Simulation summary

Compound, Symmetry, Theory, Average screening contribution to the Pd 3d5/2 shift [eV]
scandium palladium silicide (Sc2PdSi3), "P6_3/mmc, hexagonal", DFT-r2SCAN, 0.75